First-principles data

According to r²SCAN, TiSnO4 [P212121, #19] has a mean atomic volume of 11.7 A^3/atom.

At the r²SCAN+rVV10 level, amorphous Si0.51Ca0.49O1.51 (remark: a learned potential made the glass; this method failed its lab check; its conductivities tend to be low) shows an Allen–Feldman thermal conductivity κAF at room temperature of 0.820 W/(m·K) and a thermal diffusivity (300 K) of 0.396 mm²/s.

According to r²SCAN+U+rVV10, alpha-SnO [P4/nmm] has a D_calc of 6.52 g/cm3 and a density of states at the Fermi level of 0.019 per eV per atom. As measured, it has a density of 6.446 g/cm³ (tetragonal).

According to r²SCAN with HSE06 band edges, a H interstitial in ordered Mg0.125Zn0.875O [P3m1, #156] (growth conditions giving the lowest defect formation energy) has a defect formation energy of the +1 charge state for EF at the valence band edge of -0.90 eV and a defect formation energy of the 0 charge state for EF at the valence band edge of 1.87 eV.

According to r²SCAN, SrPt2CuSi2 [P-3m1] has a width of the hyperbolic frequency range of 1.98 eV and an average interband ε₂ between 800 and 2500 nm of 12.

At the r²SCAN level, Y2Sc3S4 [P-3m1] shows a mean atomic volume of 20.4 A^3/atom.

According to r²SCAN, Y2AgO4 [I4/mmm, #139] has a shortest Ag–O bond length of 2.01 angstrom and a shortest Y–O bond length of 2.29 angstrom.

At the HSE06+BSE level, K2NaLaF6 [I4/m, #87] (remark: doubtful) shows a ground-state direct-exciton binding energy of 2.777 eV, a first bright exciton energy EX of 6.530 eV and a refractive index n at 589 nm with electron-hole interaction of 1.482.

According to optB88-vdW, Li2Ba2ZrSeS4 [C2/m, #12] (remark: doubtful: it includes the strain energy of another functional's geometry) has a ΔEf of -1.93 eV per atom.

At the r²SCAN level, Ba2YZn6 [P6/mmm] shows a mean atomic volume of 24.8 A^3/atom.

According to r²SCAN, Ba2SrO3 [Immm, #71] (uniaxial ε_[010] = +3%, ε⊥ = 0) has a lowest zone-centre optic mode frequency (negative when imaginary) of -55.02 cm-1, an average high-frequency dielectric constant of 3.770 and a zero-frequency electronic refractive index (directional average) of 1.942.

At the r²SCAN level, SiSe2 [I-42d, #122] shows a total magnetic moment per atom of 0.00 Bohr magnetons per atom.

At the r²SCAN level, Sc4Se5S [C2/m] shows a Sc a-axis RMS displacement at 298 K of 0.093 angstrom, a Sc rms displacement from equilibrium along b, ⟨u_b²⟩^(1/2), at 298 K of 0.089 angstrom, an rms vibrational amplitude of scandium in the c direction at 298 K of 0.100 angstrom, a Se a-axis RMS displacement at 298 K of 0.101 angstrom, a Se rms displacement from equilibrium along b, ⟨u_b²⟩^(1/2), at 298 K of 0.090 angstrom and an rms vibrational amplitude of selenium in the c direction at 298 K of 0.094 angstrom.

According to WC, Nb2NiRu [P4/mmm, #123] (1/1 SL) has a ΔEf of -0.18 eV per atom.

At the r²SCAN+rVV10 level, H6TeO6 [P21/c] shows a formation energy relative to the convex hull of 0.0 meV/atom, a cohesive energy of the solid of 3.65 eV per atom, a D_calc of 3.18 g/cm3 and a SOC-corrected formation energy of -1.062 eV per atom. In the lab, it shows a density of 3.07 g/cm³ (monoclinic, 298 K) and a formation enthalpy of -1299 kJ/mol (298 K).

At the r²SCAN+rVV10 level, Cs2KTl3Br6 [C2/m, #12] shows a hole effective mass along the b axis of 1.1 m_e, a mh* (∥ c) of 1.7 m_e and a hole effective mass along a of 22 m_e.

According to r²SCAN, Ti2Pt2InAl [P-6m2, #187] has a Vzz at the Ti nucleus of -4.06 ×10²¹ V/m², a ηQ(Ti) of 0.03, a Ti quadrupolar coupling constant CQ (absolute value) of 24.3 MHz, a Ti NQR frequency ν_NQR (highest line) of 5.20 MHz, a Vzz at the In nucleus of 15.2 ×10²¹ V/m² and a ηQ(In) of 0.01.

At the HISS level, AlSeH [P1, #1] shows a theoretical energy band gap of 2.80 eV.

According to r²SCANh, Ca8Ge7VO24 [P-1, #2] (remark: the magnetic order is undecided) has a total magnetic moment per atom of 0.03 Bohr magnetons per atom.

At the GGA-PBEsol level, ordered ZnI0.5Br1.5 [P-4m2, #115] shows a ΔEf of -0.36 eV per atom.

At the a learned potential level, amorphous Ge21Se64.8S14.2 shows a mass density ρm of 3.681 g/cm3, an atomic density (N) of 31.240 atoms/nm³ and a mean coordination number ⟨r⟩ of 2.424.

According to r²SCAN, La2Pt4Ga3 [Cmce, #64] has a lightness (L*) of 75, an a* coordinate in CIELAB color space of 1, a CIELAB b* (+ yellow, − blue) of 3 and a CIELAB chroma C* of 4.

According to r²SCAN with HSE06 band edges, Si vacancy in Ag2HgSiS4 [I-42m] has a transition level ε(2+/0) measured from the VBM of 0.73 eV, a transition level ε(2+/0) measured down from the CBM of 0.80 eV, a transition level ε(0/-) measured from the VBM of 1.06 eV, a transition level ε(0/-) measured down from the CBM of 0.47 eV, a transition level ε(-/2-) measured from the VBM of 1.15 eV and a transition level ε(-/2-) measured down from the CBM of 0.38 eV.

According to r²SCAN, ZrCuIn [P63/mmc] (remark: doubtful) has a bulk resistivity at room temperature of 34.5 μΩ cm.

At the r²SCAN shifted to the HSE06 gap level, NbO(AsO4) [P4/n] shows an optical absorption edge at 1 μm⁻¹ (direct transitions only) of 5.33 eV, a theoretical optical absorption onset relative to Eg of 0.49 eV, an optical absorption edge at 10 μm⁻¹ (direct transitions only) of 5.73 eV, a coefficient of direct absorption for 589 nm light of 0.00 per μm and an ideal solar cell efficiency η (thickness L = 0.5 μm, direct absorption) of 0.0 %.

At the r²SCAN level, Nd7VO4Se8 [Pbam] shows a Vzz at the V nucleus of 10.9 ×10²¹ V/m², a ηQ(V) of 0.48, a V quadrupolar coupling constant CQ (absolute value) of 13.6 MHz and a V NQR frequency ν_NQR (highest line) of 2.85 MHz.

According to r²SCAN, Mn3RuPt12 [P4/mmm, #123] has a ΔEf of -0.38 eV per atom.

According to r²SCAN+U, CePmCl5 [P21/m, #11] has an electron effective mass along [010] of 6.7 m_e.

At the r²SCAN level, FeTeSe [P2/m, #10] shows a C11 of 95.1 GPa, a C12 of 37.4 GPa, a C13 of 29.5 GPa, a C22 of 75.6 GPa, a C23 of 29.7 GPa and a C33 of 100 GPa.

At the r²SCAN level, BaSr2LaPd [P4/mmm, #123] shows a rigidity modulus of 11.9 GPa, a modulus of elasticity in tension of 30.4 GPa, a Poisson's ratio (μ) of 0.28, a D_calc of 4.15 g/cm3, a bulk modulus B of 22.7 GPa and a universal anisotropic index of 0.59.

At the r²SCAN level, RhZn2Al6 [P-62m, #189] shows an unscreened free-carrier plasma energy ħω_p of 6.26 eV, a minimum unscreened ħω_p over polarizations of 4.99 eV, a lowest volume plasmon energy Ep of 16.82 eV, a LSPR quality factor −ε′/ε″ (λ = 633 nm) of 0.12, a total solar absorptance of an opaque surface of 30 % and a daylight transmission at 10 nm thickness of 9 %.

At the r²SCAN level, TaNb2Al2 [P4/mbm, #127] shows a N(EF) of 0.33 per eV per atom.